1. Ga2Al3N5 [R3m], -1.2% biaxial strain in the (0001) plane: r2SCAN (remark: without LO-TO splitting) highest Γ-point phonon frequency 865 cm-1
2. HfIrCuSn [I-4m2]: PBEsol (remark: without LO-TO splitting) highest Γ-point phonon frequency 168 cm-1
3. TiIrRhIn [I-4m2]: PET-MAD-S 1.6 (machine-learned potential) (remark: without LO-TO splitting) highest Γ-point phonon frequency 239 cm-1
4. W2TiMoSe8 [Pmm2], +2.25% [010]/[100] shear strain: rVV10 (remark: without LO-TO splitting) highest Γ-point phonon frequency 309 cm-1
5. LiSbS2 [R-3]: r2SCAN (remark: without LO-TO splitting) highest Γ-point phonon frequency 359 cm-1
6. Cs2PdF6 [P-3m1], at 10 GPa: PBEsol (remark: without LO-TO splitting) highest Γ-point phonon frequency 610 cm-1
7. LaSF [P6_3/mmc]: PBEsol (remark: without LO-TO splitting) highest Γ-point phonon frequency 332 cm-1
8. VMo2S4 [C2/m]: r2SCAN+U (remark: without LO-TO splitting) highest Γ-point phonon frequency 375 cm-1
9. CaLaMgAl2Si3O12(OH) [P2_1/m]: r2SCAN (remark: without LO-TO splitting) highest Γ-point phonon frequency 3314 cm-1
10. SrCaCdTeO6 [Cm], on the lattice of SrCaMgTeO6: PBEsol (remark: without LO-TO splitting) highest Γ-point phonon frequency 786 cm-1
11. PtS [P4_2/mmc], -1.5% equibiaxial strain in (001): r2SCAN (remark: without LO-TO splitting) highest Γ-point phonon frequency 475 cm-1
12. Hf2ZrGeO8 [I-42m]: PBEsol (remark: without LO-TO splitting) highest Γ-point phonon frequency 739 cm-1